r2SCAN run on lanthanum iridium silicide (LaIr2Si) in I41/amd, #141, (116) face finished: surface energy γ = 1.5 J/m2
r²SCAN+rVV10 run on gallium bismuth arsenide (Ga2BiAs) in P-4m2, #115, (113) face finished: surface energy γ = 0.6 J/m2
r2SCAN run on intermetallic Zr3Ni6Al2 in Im-3m, #229, (111) face, spin polarization neglected finished: surface energy γ = 2.3 J/m2
r²SCAN+rVV10 run on BaAu2As4 in Fddd, (001) surface (remark: may be polar) finished: surface energy γ = 0.8 J/m2
r2SCAN run on L10 CuAu in P4/mmm, (101) surface finished: surface energy γ = 1.1 J/m2
r²SCAN+rVV10 run on (NO)(B2F7) in P21, (20-1) surface (remark: perhaps lowered by a distortion) finished: surface energy γ = 0.2 J/m2
r2SCAN run on barium cadmium oxide (BaCdO2) in Pnma, #62, (102) face finished: surface energy γ = 0.8 J/m2
r2SCAN run on molybdenum zinc silicide (Mo2ZnSi2) in P4/mbm, #127, (100) face finished: surface energy γ = 2.0 J/m2
r2SCAN run on scandium hafnium nitride (ScHf3N) in Pm-3m, #221, (211) face finished: surface energy γ = 1.9 J/m2
r2SCAN run on bismuth vanadium oxide (Bi3V3O11) in R-3, #148, (01-12) face (remark: may be polar) finished: surface energy γ = 0.6 J/m2
r²SCAN+rVV10 run on Cs2AgBiCl6 double perovskite in Fm-3m, (100) surface finished: surface energy γ = 0.3 J/m2
r2SCAN run on Rh2FeAl in Fm-3m, (211) surface finished: surface energy γ = 2.3 J/m2
r2SCAN run on titanium monosilicide (TiSi) in I41/amd, #141, (001) face finished: surface energy γ = 2.0 J/m2
r2SCAN run on Tm4N3Se in R-3m, #166, (01-18) face finished: surface energy γ = 1.0 J/m2
LDA run on In6GaBi2 in C2/m, (001) surface, 7.9 Å film (remark: doubtful: it includes the strain energy of another functional's geometry) finished: surface energy γ = 0.4 J/m2
r2SCAN run on strontium tantalum fluoride (SrTaF7) in P21/m, #11, (10-1) face, outermost layer F, subsurface 2 F finished: surface energy γ = 0.4 J/m2
r2SCAN run on Cs4AgSb2Cl12 in P4/mmm, #123, (211) face finished: surface energy γ = 0.2 J/m2
r2SCAN run on thallium ytterbium sulfide (TlYbS2) in R-3m, #166, (0001) face, outermost layer half a plane of Tl, subsurface S finished: surface energy γ = 0.2 J/m2
PBEsol run on intermetallic AgCuAu2Sn2 in Cmme, #67, (010) face, 13.3-Å-thick slab finished: surface energy γ = 0.8 J/m2
optPBE-vdW run on titanium aluminum oxide (Ti2AlO5) in Cmcm, #63, (001) face, 14.5-Å-thick slab (remark: doubtful: it includes the strain energy of another functional's geometry) finished: surface energy γ = 1.6 J/m2
r2SCAN run on Ir3B in R-3c, (11-20) surface finished: surface energy γ = 2.0 J/m2
r2SCAN run on BeSiAsP in Cc, #9, (010) face finished: surface energy γ = 1.1 J/m2
MACE-MPA-0 (machine-learned potential) run on vanadyl molybdate (VMoO5) in Cm, #8, (010) face, 7.4-Å-thick slab finished: surface energy γ = 0.5 J/m2
r²SCAN+rVV10 run on tetraselenium tetranitride (Se4N4) in C2/c, #15, (111) face finished: surface energy γ = 0.2 J/m2